Computed values

compound & symmetry & case & functional & remark & result & experiment \\
\hline
CsHgAlF$_{6}$ & P312 & neutral hydrogen interstitial, 27-atom cell, from the pure elements & r2SCAN+D3(BJ)-ATM & doubtful: it includes the strain energy of another functional's geometry & E$_{f}$ 0.3 eV & - \\
Sr$_{2}$Pd$_{4}$ZnGa$_{3}$ & P-4m2 & - & r2SCAN & metallic, and in good metals electrons carry most of the heat & ratio of bulk to shear moduli (K/G) 4.51; longitudinal sound velocity v$_{L}$ 3.91 km/s; S-wave velocity V$_{S}$ 1.62 km/s; average sound velocity 1.83 km/s; θ$_{D}$ 201 K; minimal lattice thermal conductivity (k$_{min}$) 0.54 W m⁻¹ K⁻¹ & - \\
beta-NaCaAlF$_{6}$ & - & - & r2SCAN & - & NLO coefficient d$_{powder}$ 0.18 pm/V; maximum SHG coefficient d for parallel pump and harmonic polarizations 0.26 pm/V; Miller's rule coefficient Δ 0.234 pm/V & - \\
Nb$_{2}$Co$_{2}$Zn & P4/mbm & - & r2SCAN & - & modulus of rigidity 78.0 GPa; elastic modulus (E) 204 GPa; Poisson's ratio σ 0.30; D$_{calc}$ 8.57 g cm⁻³; bulk modulus (K) 173 GPa; universal anisotropy index A^U 0.28 & - \\
Ba$_{6}$SbP$_{3}$ & P2$_{1}$/m & - & r2SCAN+rVV10 & - & E$_{hull}$ 17 meV/atom; crystal binding energy relative to isolated atoms 3.93 eV per atom; D$_{calc}$ 4.34 g cm⁻³; DFT+SOC formation energy -1.254 eV per atom & - \\
BaCaTa2O7 & Immm & electrons & r2SCAN + spin-orbit coupling & - & S at carrier concentration 1e+18 cm⁻³ and T = 300 K -503 uV/K; S at carrier concentration 1e+19 cm⁻³ and T = 300 K -306 uV/K; S at carrier concentration 1e+20 cm⁻³ and T = 300 K -126 uV/K; S at carrier concentration 1e+21 cm⁻³ and T = 300 K -24 uV/K & - \\
Ca$_{4}$AuSb$_{3}$ & C2/c & - & r2SCAN+rVV10 & - & total magnetic moment per atom 0.0 Bohr magnetons per atom & - \\
TcSbO$_{2}$F$_{8}$ & P2$_{1}$/c & - & r2SCAN+rVV10 & - & number of electrons in occupied 2p states per O atom 4.3; barycentre of the filled part of the O 2p band referenced to the valence band edge E$_{v}$ -1.89 eV; number of electrons in occupied 2p states per F atom 5.5; barycentre of the filled part of the F 2p band referenced to the valence band edge E$_{v}$ -1.74 eV & - \\
BaNiPuO$_{6}$ & P2$_{1}$/c & - & r2SCAN+U & - & electron effective mass 5.10 m₀ & - \\
hexagonal-diamond germanium & P6$_{3}$/mmc & substitutional nitrogen, in the growth that favours it most & r2SCAN with HSE06 band edges & - & energy of defect formation with the Fermi level at the gap centre 3.40 eV & - \\
CuAlO(AsO4) & P21/c & - & r2SCAN and HSE06 & - & ion-clamped dielectric constant 2.88; lattice contribution to the permittivity ε$_{latt}$ 2.95; n 1.70; optical anisotropy Δn 0.091; sub-gap reflectivity R 0.067; electronic polarisability 9.56 Å³ per formula unit & refractive index = 1.722 (at 589 nm, greatest principal value) \\
MoHf2S6 & R-3 & - & r2SCAN+rVV10 & without LO-TO splitting & highest phonon wavenumber at q = 0 (without LO–TO splitting) 344 cm-1 & - \\